Calculated properties

Calculations on TiPdZn2 (F-43m) with r²SCAN yield an interband ε2 (3 eV) of 13 and an interband ε2 (5 eV) of 10. Calculations on Mg<sub>2</sub>ZrGa (P4/mmm) with r²SCAN yield a shear modulus of 52.7 GPa, a Young's modulus of 128 GPa, a Poisson ratio of 0.22, a density of 4.47 g/cm³, a hydrostatic bulk modulus of 75.4 GPa and a universal anisotropy index of 0.76. With HSE, we obtain for Tl<sub>5</sub>Te<sub>3</sub> (I4/mcm) a calculated band gap with spin-orbit coupling of 0.00 eV. Experiment gives it a band gap of 0 eV (body-centered tetragonal, a metal, no gap). Calculations on AlGa<sub>3</sub>P<sub>2</sub>As<sub>2</sub> (P3m1) (at p = 4 GPa) with r²SCAN yield a lowest optical phonon at the zone centre (negative if imaginary) of 54.41 cm⁻¹. With r2SCAN+rVV10, we obtain for LiSrIBr2 (P21/m) a mean electron effective mass of 0.48 m_e. Calculations on Sc<sub>7</sub>Pt<sub>2</sub>Te<sub>2</sub> (Imm2) with r2SCAN+rVV10 yield a volume of 22.2 Å³/atom. With r2SCAN+rVV10, we obtain for MgFeSb<sub>6</sub> (C2/m) a formation energy of 0.03 eV/atom. With r2SCAN+U, we obtain for Fe<sub>2</sub>(PO<sub>4</sub>)<sub>3</sub> (R-3c) a resistivity times mean free path along worst axis of 592 ×10⁻¹⁶ Ω m² and a spin polarisation of current of -100 %. Calculations on ScTi<sub>2</sub>N<sub>2</sub> (Immm) with r²SCAN yield an elongation of the equilibrium shape of 1.16, a flatness of the equilibrium shape of 1.011, a share of the equilibrium shape on its main form of face of 62 %, a mean surface energy of the equilibrium shape of 1.72 J/m², a formation energy of a 5 nm particle of -1.506 eV per atom and a sphericity of the equilibrium shape of 0.83. With r2SCAN+rVV10, we obtain for KGaGeSe<sub>3</sub> (Cmcm) an electron density of states mass of 0.55 m_e, an effective density of conduction states at 300 K of 1e+19 per cm³, a distance to the next conduction band of 0.08 eV, a hole mass of 0.33 m_e, a hole density of states mass of 0.61 m_e and an effective density of valence states at 300 K of 1.2e+19 per cm³. With r2SCAN+rVV10 with HSE06 band edges, we obtain for Ca<sub>4</sub>Sb<sub>2</sub>O(001) (I4/mmm) contacted by MoO<sub>2</sub>(001) (P4<sub>2</sub>/mnm) (remark: this method failed a lab check: a barrier's change between two metals on one substrate) an electron barrier of 1.09 eV and a hole barrier of 0.28 eV. Calculations on In<sub>7</sub>P<sub>4</sub>As<sub>2</sub>Sb (R3m) with PET-OMat-S (machine-learned potential) yield a lowest optical phonon at the zone centre (negative if imaginary) of 25.84 cm⁻¹, a mean lattice thermal conductivity at 300 K of 8.220 W/(m K), a lattice thermal conductivity across the c axis at 300 K of 9.325 W/(m K), a lattice thermal conductivity along the c axis at 300 K of 6.011 W/(m K) and a mean lattice thermal conductivity at 300 K with a single isotope of each element of 8.238 W/(m K). With r²SCAN, we obtain for NiIrZnGa (F-43m) a reflectance (450 nm) of 49 %, a reflectance (550 nm) of 52 %, a reflectance (633 nm) of 54 % and a reflectance (650 nm) of 54 %. With r²SCAN, we obtain for Ta2Ni2Ga (Cmmm) an interband ε2 (0.5 eV) of 57, an interband ε2 (0.75 eV) of 38, an interband ε2 (1 eV) of 30, an interband ε2 (1.25 eV) of 30, an interband ε2 (1.5 eV) of 27 and an interband ε2 (2 eV) of 23. With r²SCAN, we obtain for Rb<sub>2</sub>W<sub>2</sub>O<sub>3</sub>(O<sub>2</sub>)<sub>4</sub>·3H<sub>2</sub>O (P-1) an elastic constant (C11) of 33.2 GPa, an elastic constant (C12) of 18.6 GPa, an elastic constant (C13) of 17.2 GPa, an elastic constant (C22) of 44.9 GPa, an elastic constant (C23) of 16.2 GPa and an elastic constant (C33) of 41.2 GPa. Calculations on ordered Cd<sub>0.5</sub>Zn<sub>0.5</sub>Se (Cm) with r2SCAN and r2SCAN+rVV10 yield a largest Pockels coefficient of 3.72 pm/V, a largest n3r of 62.2 pm/V and a largest n3r over the permittivity along the field of 6.40 pm/V. With r2SCAN+U+rVV10, we obtain for TlMn2SbCl8 (C2/m) a mean Bader basin volume (Tl) of 30.5 Å³, a mean Bader basin volume (Mn) of 14.2 Å³, a mean Bader basin volume (Sb) of 19.4 Å³ and a mean Bader basin volume (Cl) of 31.9 Å³. Calculations on RbNpH2Br8 (P-1) with r2SCAN+rVV10 yield a volume of 32.8 Å³/atom. Calculations on CsTl<sub>5</sub>Bi<sub>2</sub> (Immm) with r2SCAN+rVV10 yield a nearest neighbours (Tl–Bi) of 3.21 Å, a nearest neighbours (Tl–Tl) of 3.45 Å and a nearest neighbours (Cs–Bi) of 4.09 Å. With r²SCAN, we obtain for PuSbO<sub>4</sub>(OH)<sub>2</sub> (P-1) a net magnetic moment of 0.30 μB/atom. Calculations on RbCrCl3 (P-1) with r2SCAN+U+rVV10 yield a mean field temperature of 163 K, a Curie Weiss temperature of -171 K, a magnon bandwidth of 21 meV and a fastest magnon speed of 9.7 km/s. Calculations on Ti<sub>3</sub>O<sub>3</sub>N<sub>2</sub> (Cm) with r²SCAN (remark: signs depend on the cell's orientation) yield an electrons' part of the Pockels coefficient (r23) of 0.71 pm/V, an electrons' part of the Pockels coefficient (r53) of -0.99 pm/V, an electrons' part of the Pockels coefficient (r33) of -0.30 pm/V, an electrons' part of the Pockels coefficient (r42) of 0.80 pm/V, an electrons' part of the Pockels coefficient (r31) of -0.93 pm/V and an electrons' part of the Pockels coefficient (r62) of 0.75 pm/V. Calculations on positive charge carriers (holes) in La<sub>3</sub>AlO<sub>6</sub> (Cmc2<sub>1</sub>) with r2SCAN with spin–orbit coupling yield a Seebeck coefficient at 900 K (doping 1e+18 per cm³) of 820 μV/K, a Seebeck coefficient at 900 K (doping 1e+19 per cm³) of 622 μV/K, a Seebeck coefficient at 900 K (doping 1e+20 per cm³) of 424 μV/K and a Seebeck coefficient at 900 K (doping 1e+21 per cm³) of 229 μV/K. Calculations on TlOsBr<sub>6</sub> (C2/c) with r2SCAN+rVV10 yield an elastic constant (C46) of -1.1 GPa. Calculations on Mg on Si's site next to a vacancy of N in β-Si3N4 (P63/m) with HSE yield a transition level above valence band (+1/-1) of 1.31 eV, a transition level below conduction band (+1/-1) of 4.47 eV, a transition level above valence band (-1/-2) of 4.35 eV, a transition level below conduction band (-1/-2) of 1.43 eV, a transition level above valence band (-2/-3) of 4.89 eV and a transition level below conduction band (-2/-3) of 0.88 eV. With r2SCAN+U, we obtain for MnHfSb<sub>2</sub>O<sub>8</sub> (Cmmm) a hole mass (along a) of 5.6 m_e and a hole mass (along c) of 6.3 m_e. Calculations on ScMgAu2Zn2 (P-3m1) with r²SCAN yield an electrons per atom (filled shells, Sc 3d) of 2.1, a band centre from the Fermi level (filled shells, Sc 3d) of -2.10 eV, an electrons per atom (filled shells, Au 5d) of 9.7, a band centre from the Fermi level (filled shells, Au 5d) of -5.09 eV, an electrons per atom (filled shells, Zn 3d) of 10 and a band centre from the Fermi level (filled shells, Zn 3d) of -7.55 eV. With HSE06 with spin–orbit coupling, we obtain for LiCaSb (Pnma) a undoped conductivity over relaxation time (a, 600 K) of 0.00021 ×10¹⁸ per Ω m s, a undoped conductivity over relaxation time (a, 900 K) of 0.011 ×10¹⁸ per Ω m s, a undoped conductivity over relaxation time (b, 600 K) of 0.00018 ×10¹⁸ per Ω m s, a undoped conductivity over relaxation time (b, 900 K) of 0.011 ×10¹⁸ per Ω m s, a undoped conductivity over relaxation time (c, 600 K) of 0.00015 ×10¹⁸ per Ω m s and a undoped conductivity over relaxation time (c, 900 K) of 0.0092 ×10¹⁸ per Ω m s. With r2SCAN+rVV10, we obtain for K2SrCdP2 (Pmc21) an energy above hull of 0.0 meV/atom, a cohesive energy of 2.78 eV/atom and a density of 3.55 g/cm³. With r²SCAN, we obtain for a W<sub>2</sub>Cr(110) slab (I4/mmm) (slab thickness = 10.8 Å) a work function of 4.84 eV. With r²SCAN, we obtain for Sr<sub>3</sub>PdGa<sub>10</sub>O<sub>20</sub> (C2/m) an elastic constant (C44) of 66.1 GPa, an elastic constant (C55) of 54.5 GPa, an elastic constant (C66) of 33.5 GPa, an elastic constant (C15) of 7.9 GPa, an elastic constant (C25) of 11.3 GPa and an elastic constant (C35) of -2.4 GPa. Calculations on calcium vacancy diffusion in Ca<sub>2</sub>Ti<sub>7</sub>O<sub>16</sub> (R-3) (ion charge: 2, path: the easiest) with r2SCAN on a learned potential's paths yield a migration barrier of 1.21 eV.